Simulation summary

Compound  Symmetry  Method  Result
ZrFe4Ir  F-43m  DFT (r2SCAN)  distance to the convex hull 93 meV per atom; cohesive energy E_c 5.48 eV per atom; density of states at the Fermi level 0.77 per eV per atom; unrenormalised electronic heat capacity coefficient 10.86 mJ/(mol K²); D_calc 10.25 g/cm3; formation enthalpy with spin-orbit coupling -0.234 eV per atom
CaLa3Pd4  Im-3m  DFT (r2SCAN)  distance to the convex hull 47 meV per atom; cohesive energy E_c 4.55 eV per atom; density of states at the Fermi level 0.61 per eV per atom; unrenormalised electronic heat capacity coefficient 11.52 mJ/(mol K²); D_calc 7.67 g/cm3
Nb6VZn  I4/mmm  DFT (r2SCAN)  distance to the convex hull 101 meV per atom; cohesive energy E_c 5.55 eV per atom; density of states at the Fermi level 1.03 per eV per atom; unrenormalised electronic heat capacity coefficient 19.36 mJ/(mol K²); D_calc 8.15 g/cm3
ScIrSi2  Pnma  DFT (r2SCAN)  distance to the convex hull 6 meV per atom; cohesive energy E_c 6.06 eV per atom; density of states at the Fermi level 0.15 per eV per atom; unrenormalised electronic heat capacity coefficient 1.36 mJ/(mol K²); D_calc 8.00 g/cm3; formation enthalpy with spin-orbit coupling -0.929 eV per atom
Sr2GaBi5  I4mm  r²SCAN+rVV10  distance to the convex hull 87 meV per atom; cohesive energy E_c 2.92 eV per atom; density of states at the Fermi level 0.52 per eV per atom; unrenormalised electronic heat capacity coefficient 9.84 mJ/(mol K²); D_calc 8.64 g/cm3; formation enthalpy with spin-orbit coupling -0.472 eV per atom
La4Bi3Se  P2/c  r²SCAN+rVV10  distance to the convex hull 15 meV per atom; cohesive energy E_c 4.94 eV per atom; density of states at the Fermi level 0.33 per eV per atom; unrenormalised electronic heat capacity coefficient 6.16 mJ/(mol K²); D_calc 7.63 g/cm3; formation enthalpy with spin-orbit coupling -1.523 eV per atom
Ba2PdO4  I4/mmm  DFT (r2SCAN)  distance to the convex hull 46 meV per atom; cohesive energy E_c 4.77 eV per atom; density of states at the Fermi level 0.53 per eV per atom; unrenormalised electronic heat capacity coefficient 8.68 mJ/(mol K²); D_calc 6.78 g/cm3
Sr2Pt6GeP  Pmmn  DFT (r2SCAN)  distance to the convex hull 36 meV per atom; cohesive energy E_c 5.34 eV per atom; density of states at the Fermi level 0.43 per eV per atom; unrenormalised electronic heat capacity coefficient 10.1 mJ/(mol K²); D_calc 12.2 g/cm3; formation enthalpy with spin-orbit coupling -0.798 eV per atom
SrMg9Al3  C2/m  DFT (r2SCAN)  distance to the convex hull 20 meV per atom; cohesive energy E_c 2.22 eV per atom; density of states at the Fermi level 0.36 per eV per atom; unrenormalised electronic heat capacity coefficient 11.0 mJ/(mol K²); D_calc 2.19 g/cm3
CaAgGa  Imm2  DFT (r2SCAN)  distance to the convex hull 0.0 meV per atom; cohesive energy E_c 3.06 eV per atom; density of states at the Fermi level 0.41 per eV per atom; unrenormalised electronic heat capacity coefficient 2.88 mJ/(mol K²); D_calc 5.52 g/cm3
CaRh3GaSn  P-6m2  DFT (r2SCAN)  distance to the convex hull 31 meV per atom; cohesive energy E_c 4.71 eV per atom; density of states at the Fermi level 0.53 per eV per atom; unrenormalised electronic heat capacity coefficient 7.50 mJ/(mol K²); D_calc 8.04 g/cm3; formation enthalpy with spin-orbit coupling -0.619 eV per atom
LaAuZn  P-6m2  DFT (r2SCAN)  distance to the convex hull 9 meV per atom; cohesive energy E_c 3.66 eV per atom; density of states at the Fermi level 0.80 per eV per atom; unrenormalised electronic heat capacity coefficient 5.61 mJ/(mol K²); D_calc 9.51 g/cm3; formation enthalpy with spin-orbit coupling -0.740 eV per atom
Zr6P2S  C2/m  DFT (r2SCAN)  distance to the convex hull 51 meV per atom; cohesive energy E_c 6.05 eV per atom; density of states at the Fermi level 0.71 per eV per atom; unrenormalised electronic heat capacity coefficient 14.94 mJ/(mol K²); D_calc 6.09 g/cm3
ordered Ga0.75Al0.25  Cmmm  DFT (r2SCAN)  distance to the convex hull 126 meV per atom; cohesive energy E_c 2.90 eV per atom; density of states at the Fermi level 0.36 per eV per atom; unrenormalised electronic heat capacity coefficient 0.86 mJ/(mol K²); D_calc 5.72 g/cm3
CaAuAl  P-62m  DFT (r2SCAN)  distance to the convex hull 53 meV per atom; cohesive energy E_c 3.73 eV per atom; density of states at the Fermi level 0.53 per eV per atom; unrenormalised electronic heat capacity coefficient 3.75 mJ/(mol K²); D_calc 6.87 g/cm3; formation enthalpy with spin-orbit coupling -0.721 eV per atom
Ti4SnSe8  R-3m  DFT (r2SCAN)  distance to the convex hull 29 meV per atom; cohesive energy E_c 4.42 eV per atom; density of states at the Fermi level 0.49 per eV per atom; unrenormalised electronic heat capacity coefficient 15.1 mJ/(mol K²); D_calc 4.91 g/cm3; formation enthalpy with spin-orbit coupling -1.166 eV per atom
Ca2NiPt2  Immm  DFT (r2SCAN)  distance to the convex hull 12 meV per atom; cohesive energy E_c 4.81 eV per atom; density of states at the Fermi level 0.40 per eV per atom; unrenormalised electronic heat capacity coefficient 4.75 mJ/(mol K²); D_calc 8.82 g/cm3; formation enthalpy with spin-orbit coupling -0.754 eV per atom
W3CrB3  Cmcm  DFT (r2SCAN)  distance to the convex hull 26 meV per atom; cohesive energy E_c 6.91 eV per atom; density of states at the Fermi level 0.37 per eV per atom; unrenormalised electronic heat capacity coefficient 6.09 mJ/(mol K²); D_calc 14.4 g/cm3; formation enthalpy with spin-orbit coupling -0.331 eV per atom
MnFe3Co8Ga4  R-3m  DFT (r2SCAN)  distance to the convex hull 0.0 meV per atom; cohesive energy E_c 4.40 eV per atom; density of states at the Fermi level 0.42 per eV per atom; unrenormalised electronic heat capacity coefficient 15.8 mJ/(mol K²); D_calc 8.85 g/cm3
NaCu3MnS4  P-43m  DFT (r2SCAN)  distance to the convex hull 65 meV per atom; cohesive energy E_c 3.70 eV per atom; density of states at the Fermi level 0.36 per eV per atom; unrenormalised electronic heat capacity coefficient 7.65 mJ/(mol K²); D_calc 3.81 g/cm3
Ni3Ga2Al2  R-3m  DFT (r2SCAN)  distance to the convex hull 35 meV per atom; cohesive energy E_c 4.35 eV per atom; density of states at the Fermi level 0.39 per eV per atom; unrenormalised electronic heat capacity coefficient 6.37 mJ/(mol K²); D_calc 6.76 g/cm3
Fr4RbHg3F12  Im-3m  DFT (r2SCAN)  distance to the convex hull 0.0 meV per atom; density of states at the Fermi level 0.26 per eV per atom; unrenormalised electronic heat capacity coefficient 12.2 mJ/(mol K²); D_calc 7.16 g/cm3; formation enthalpy with spin-orbit coupling -2.254 eV per atom
ZrNb3In2C2  P3m1  DFT (r2SCAN)  distance to the convex hull 13 meV per atom; cohesive energy E_c 6.23 eV per atom; density of states at the Fermi level 0.33 per eV per atom; unrenormalised electronic heat capacity coefficient 6.24 mJ/(mol K²); D_calc 7.91 g/cm3
LaZnGa4  P6/mmm  DFT (r2SCAN)  distance to the convex hull 92 meV per atom; cohesive energy E_c 3.19 eV per atom; density of states at the Fermi level 0.32 per eV per atom; unrenormalised electronic heat capacity coefficient 4.56 mJ/(mol K²); D_calc 6.80 g/cm3